β-lithium orthophosphate, oxygen vacancy defect (Vac_O), Wyckoff site 2a, x = 0, y = 0.82, z = 0.83 | r2SCAN with HSE06 band edges (remark: further charges may be stable) | emission FWHM at room temperature for electron capture in charge state +1 0.93 eV
BaZn3Sn4O12 [Im-3, No. 204], chromium substituting for tin (Cr_Sn) | r2SCAN with HSE06 band edges | emission FWHM at room temperature for electron capture in charge state +1 0.55 eV
chalcopyrite silver indium disulfide, iron substituting for indium (Fe_In) | HSE | emission linewidth at room temperature for hole capture by the -1 charge state 0.28 eV
Sr6CaHf(BO3)6 [R-3], Nb on Hf's site | r2SCAN with HSE06 band edges (remark: further charges may be stable) | emission linewidth at room temperature for hole capture by the 0 charge state 0.79 eV
monoclinic ZrO2 [P21/c], Ag on Zr's site | HSE | emission linewidth at room temperature for hole capture by the -3 charge state 0.66 eV
YBO2Se [Cmc21, No. 36], zirconium substituting for yttrium (Zr_Y) | r2SCAN with HSE06 band edges | emission linewidth at room temperature for hole capture by the 0 charge state 0.45 eV
Rb2Pd3Se4 [Fddd, No. 70], fluorine substituting for selenium (F_Se) | r2SCAN+rVV10 with HSE06 band edges | emission FWHM at room temperature for electron capture in charge state +1 0.28 eV
orthorhombic zinc silicon nitride, zinc-on-silicon antisite (Zn_Si) | r2SCAN with HSE06 band edges (remark: further charges may be stable) | emission FWHM at room temperature for electron capture in charge state -1 0.42 eV
Sc6TeO12 [R-3, No. 148], carbon substituting for oxygen (C_O), Wyckoff position 18f (0.03, 0.19, 0.88) | r2SCAN with HSE06 band edges | emission FWHM at room temperature for electron capture in charge state +2 0.85 eV
ferroelectric lithium metaniobate, oxygen vacancy defect (Vac_O) | r2SCAN with HSE06 band edges (remark: further charges may be stable) | emission linewidth at room temperature for hole capture by the +1 charge state 0.59 eV
Ca2ZnN2 [I4/mmm, No. 139], calcium vacancy defect (Vac_Ca) | r2SCAN with HSE06 band edges (remark: further charges may be stable) | emission FWHM at room temperature for electron capture in charge state +2 0.36 eV
chalcopyrite silver indium ditelluride, indium-on-tellurium antisite (In_Te) | r2SCAN+rVV10 with HSE06 band edges | emission linewidth at room temperature for hole capture by the 0 charge state 0.20 eV
Cd4BeS5 [I-4, No. 82], beryllium vacancy defect (Vac_Be) | r2SCAN with HSE06 band edges (remark: further charges may be stable) | emission FWHM at room temperature for electron capture in charge state -1 0.38 eV
Ti3Sn7O20 [Cmmm, No. 65], hydrogen interstitial (H_i) | r2SCAN with HSE06 band edges (remark: further charges may be stable) | emission linewidth at room temperature for hole capture by the 0 charge state 0.59 eV
LaY7O12 [C2/c], Ni on Y's site, site 8f at 0.22 0.25 0.72 | r2SCAN with HSE06 band edges (remark: further charges may be stable) | emission FWHM at room temperature for electron capture in charge state 0 0.73 eV
Sb2F7 [P21/m, No. 11], sulfur substituting for fluorine (S_F), 2e Wyckoff site, (x, y, z) = (0.34, 0.25, 0.62) | r2SCAN+rVV10 with HSE06 band edges (remark: further charges may be stable) | emission FWHM at room temperature for electron capture in charge state 0 0.66 eV